Calculated properties

Crystal & Space group & Method & Result \\
\hline
La$_{12}$Zn$_{5}$Sn & Immm, no. 71 & DFT (r2SCAN) & E$_{hull}$ 52 meV per atom; cohesive energy per atom 3.48 eV/atom; electronic density of states at the Fermi level N(E$_{F}$) 1.01 per eV per atom; bare electronic specific heat coefficient γ 42.8 mJ/(mol K²); ρ 6.25 g/cc; formation enthalpy with spin-orbit coupling -0.273 eV/atom \\
Mg4ZnO5 & C2/m & DFT (r2SCAN) & constant-volume heat capacity (Cv, 50 K) 9 J/(mol K); constant-volume heat capacity (Cv, 100 K) 51 J/(mol K); constant-volume heat capacity (Cv, 200 K) 142 J/(mol K); constant-volume heat capacity (Cv, 298 K) 189 J/(mol K); constant-volume heat capacity (Cv, 600 K) 232 J/(mol K); constant-volume heat capacity (Cv, 1000 K) 243 J/(mol K) \\
Hf$_{2}$Ti$_{2}$Al$_{3}$ & P6/mmm, no. 191 & PBEsol+DMFT & electronic specific heat coefficient 9.716 mJ/(mol K²) \\
NiPt$_{3}$ & Imm2, no. 44 & DFT (r2SCAN) & E$_{hull}$ 76 meV per atom; cohesive energy per atom 5.45 eV/atom; electronic density of states at the Fermi level N(E$_{F}$) 0.95 per eV per atom; bare electronic specific heat coefficient γ 8.96 mJ/(mol K²); ρ 18.43 g/cc; formation enthalpy with spin-orbit coupling -0.017 eV/atom \\
MoP$_{2}$ (molybdenum diphosphide) & Fd$\bar{3}$m, no. 227 & PBEsol+DMFT & electronic specific heat coefficient 4.863 mJ/(mol K²) \\
YRu2BC & Cmcm & DFT (r2SCAN) & E$_{hull}$ 48 meV per atom; cohesive energy per atom 6.50 eV/atom; electronic density of states at the Fermi level N(E$_{F}$) 0.70 per eV per atom; bare electronic specific heat coefficient γ 8.30 mJ/(mol K²); ρ 7.84 g/cc \\
Mg$_{4}$CoZn & I4/mcm, no. 140 & DFT (r2SCAN) & E$_{hull}$ 115 meV per atom; cohesive energy per atom 2.10 eV/atom; electronic density of states at the Fermi level N(E$_{F}$) 0.39 per eV per atom; bare electronic specific heat coefficient γ 5.46 mJ/(mol K²); ρ 3.29 g/cc \\
LaAsS & Pnma, no. 62 & DFT (r2SCAN) & E$_{hull}$ 0.0 meV per atom; cohesive energy per atom 5.15 eV/atom; electronic density of states at the Fermi level N(E$_{F}$) 0.002 per eV per atom; bare electronic specific heat coefficient γ 0.015 mJ/(mol K²); ρ 5.66 g/cc \\